DFT results

BaZrN2 in P4/nmm, interstitial Ba by r2SCAN with HSE06 band edges (remark: further charges may be stable) → (2+/1+) level relative to the valence band maximum 2.05 eV, (2+/1+) level's depth below the conduction band minimum 0.02 eV, donor ionization energy (1+/0) 0.00 eV
Ca$_3$Ag$_2$InAl$_6$ in R-3m by r2SCAN → CIE L* 82, CIE a* -2, b* 0.00, chroma C* 2
non-crystalline Si$_{0.61}$Sr$_{0.39}$O$_{1.61}$ by r2SCAN+rVV10 (remark: a learned potential made the glass) → Cahill minimum lattice thermal conductivity at 300 K 0.88 W m-1 K-1, Cahill-Pohl lower limit to the thermal conductivity at high T 0.97 W m-1 K-1, longitudinal sound velocity 4.97 km/s, v$_T$ 2.72 km/s
Cs2NaTiBr6, (110) film, about 8 Å thick, with I for the outermost Br by r2SCAN → VBM depth below vacuum 4.93 eV
TiVW14 in Cmmm by r2SCAN → mean Bader charge on titanium atoms 1.26 e, mean Bader charge on vanadium atoms 0.84 e, mean Bader charge on tungsten atoms -0.15 e
Ba(O$_2$)F in Cm by r2SCAN → heat of formation -2.26 eV atom⁻¹
UCu2Ba2Se5 in C2/m by r2SCAN+rVV10 → magnitude of the U spin magnetic moment with spin-orbit coupling 1.90 Bohr magnetons, net spin magnetic moment including spin–orbit interaction 1.91 μB per formula unit
4H-SiC, $\mathrm{S_{C}}$-$\mathrm{N_{i}}$ complex by HSE06 (remark: shallow levels aren't counted) → highest stable charge state 1 e, q$_{min}$ (most negative stable charge) -1 e
orthorhombic CrB(111)/cubic ZnS(110) junction by r2SCAN+rVV10 (remark: this method failed a lab check: work of separation) → work of separation 1.04 J m⁻²
In3Ga2N4As in R3m by HSE06 → heat of formation -0.03 eV atom⁻¹
Ca$_8$AuP$_5$ in I-4 by r2SCAN → stiffness matrix element C$_{11}$ 102 GPa, stiffness matrix element C$_{12}$ 19.6 GPa, stiffness matrix element C$_{13}$ 22.4 GPa, stiffness matrix element C$_{33}$ 112 GPa, stiffness matrix element C$_{44}$ 26.9 GPa, stiffness matrix element C$_{66}$ 20.4 GPa
La3CuSiS7 in P63, Cu on Si's site, in the growth that favours it most by r2SCAN with HSE06 band edges → defect formation enthalpy with the Fermi energy at midgap 0.78 eV